Q: What does HSE06 with spin–orbit coupling give for electrons as charge carriers in grossite (monocalcium dialuminate)?
A: The Seebeck coefficient at 900 K and a carrier concentration of 1e+18 cm⁻³ is -535 μV K⁻¹, the Seebeck coefficient at 900 K and a carrier concentration of 1e+19 cm⁻³ is -338 μV K⁻¹ and the Seebeck coefficient at 900 K and a carrier concentration of 1e+20 cm⁻³ is -156 μV K⁻¹.